First-principles data

Hf3TiIn2C2 (#156)
functional: r2SCAN
formation energy: -0.8 eV/atom

Fe2(HPO3)F2 (#62)
functional: r²SCAN+U
mean Bader charge (Fe): 1.58 e
mean Bader charge (H): -0.56 e
mean Bader charge (P): 3.66 e
mean Bader charge (O): -1.54 e
mean Bader charge (F): -0.82 e

PtSc2O4 (#139)
functional: r2SCAN
volume: 12 Å³/atom

Ba6Ga2Sn (#71)
functional: r2SCAN
formation energy: -0.4 eV/atom

HfAgCuIn (#216)
functional: r2SCAN
density of states within about 0.2 eV of the Fermi level: 0.322 states/eV per atom
mean Fermi velocity: 7.552 10⁵ m/s
Drude plasma energy (mean over directions): 5.384 eV
resistivity times mean free path, ρλ (mean over directions): 13.31 10⁻¹⁶ Ω m²

SrFeTeO6 (#5)
functional: r²SCAN+U shifted to the HSE06 gap
refractive index at long wavelengths: 2.15
electronic permittivity: 4.62
refractive index at 589 nm: 2.12
birefringence at long wavelengths: 0.406
birefringence at 589 nm: 1.855
onset of direct absorption at 1 per μm: 1.71 eV

CaLu2S4 (#62)
functional: r2SCAN
electron density of states mass: 0.54 m_e
effective density of conduction states at 300 K: 9.9e+18 per cm³
distance to the next conduction band: 0.30 eV
hole mass: 0.76 m_e
hole density of states mass: 1.2 m_e
effective density of valence states at 300 K: 3.2e+19 per cm³

PdSe8Cl2 (Pbca)
functional: r²SCAN+rVV10
energy above hull: 0.0 meV/atom
cohesive energy: 2.84 eV/atom
density: 4.54 g/cm³

ScCr2AlO6 (#146), uniaxially strained by +1.6% along [0001]
functional: CHGNet 0.3.0 (machine-learned potential)
volume: 10 Å³/atom

PtGaGe (#216), neutral point defect V_Ga, 24-site supercell, all Δμ = 0 relative to the elemental phases
functional: PBEsol
remark: doubtful
formation energy: 1.7 eV

Al3InS4F4 (#156)
functional: r²SCAN+D3(BJ)
electron effective mass: 0.35 m_e

LiAl5S8 (#111)
functional: AFQMC on cohesion (against r²SCAN)
correction by AFQMC to the cohesive energy: 0.09 eV per atom

Pd2SeS3 (#7), sheet, 1L
functional: PBEsol+DMFT
largest lasting moment of a d shell in the paramagnet: 0.000 μB
largest instantaneous moment of a d shell: 0.817 μB

Rh3Zn2Ge (P-3m1)
functional: r2SCAN
volume: 13 Å³/atom

Ta2CSe (#166)
functional: r2SCAN
bulk modulus: 77 GPa

MgV2O4 (C2/c)
functional: r²SCAN+U and HSE06
highest polar longitudinal frequency: 765 cm-1

AgMg2Nb2O8 (P-1)
functional: r2SCAN
bulk over shear modulus: 2.41
longitudinal sound speed: 6.14 km/s
transverse sound speed: 3.18 km/s
mean sound speed: 3.55 km/s
Debye temperature: 463 K
minimum lattice thermal conductivity: 1.3 W/(m K)

NaLiHfF6 (#149)
functional: PET-OMat-S (machine-learned potential)
remark: without LO-TO splitting
highest zone-center phonon: 571 cm-1

K4NdEr3Se8 (#166)
functional: r²SCAN+rVV10
electron effective mass: 0.57 m_e

Ba3MgGa (#63)
functional: r²SCAN+rVV10
elastic constant (C11): 35.0 GPa
elastic constant (C12): 9.1 GPa
elastic constant (C22): 22.1 GPa
elastic constant (C23): 9.1 GPa

Zn3Se2S (#9), point defect Li_Zn, 4a site (0, 0.08, 0), most favorable growth conditions for the defect
functional: r²SCAN with HSE06 band edges
formation energy with Fermi level at valence band top (charge +1): 1.95 eV
formation energy with Fermi level at valence band top (charge 0): 1.17 eV
formation energy with Fermi level at valence band top (charge -1): 1.26 eV

HfSi6 (#63)
functional: r2SCAN
calculated band gap: 0.0 eV

Sn3S2Se4 (#12), sheet, 2 monolayers
functional: rev-vdW-DF2
surface electron affinity: 5.5 eV

Sr3VO4 (#13)
functional: PBEsol
lowest optical phonon at the zone centre (negative if imaginary): 89.89 cm⁻¹

YRe4B4 (P42/nmc)
functional: r2SCAN
states at the Fermi level: 0.62 per eV per atom

Y2MgCu2 (Cmmm)
functional: r2SCAN
field gradient Vzz (Cu): 5.32 ×10²¹ V/m²
field gradient's asymmetry (Cu): 0.12
quadrupole coupling size (Cu): 28.3 MHz
highest NQR line (Cu): 14.2 MHz

Ir3CuAl4 (#123)
functional: PET-OMAD-S (machine-learned potential)
lowest optical phonon at the zone centre (negative if imaginary): 77.87 cm⁻¹

δ-Er2S3 (P21/m)
functional: r2SCAN
remark: 4f levels left out
energy above hull: 11 meV/atom
density: 6.20 g/cm³
lab value: density = 6.07 g/cm³ (monoclinic, 298 K)

ZrHfSi (#139)
functional: PET-OMat-S (machine-learned potential)
formation energy: -0.6 eV/atom

F-43m BP(100) on P4/nmm BaHBr(001)
functional: r²SCAN+rVV10 with HSE06 band edges
valence offset (film less substrate): -0.161 eV
conduction offset (film less substrate): -2.29 eV

YCuSnS3 (Cmcm)
functional: r²SCAN shifted to the HSE06 gap
refractive index at 589 nm (along a): 3.49
refractive index at 589 nm (along b): 3.34
refractive index at 589 nm (along c): 3.22

Ca2Fe2P2CN (#74)
functional: PBEsol
density of states within about 0.4 eV of the Fermi level: 0.583 states/eV per atom
spin polarisation near the Fermi level: -24.84 %
largest spin moment on one atom: 0.380 μB
energy of mixing from CaFePN and CaFePC in the P4/nmm structure: -4.558 meV/atom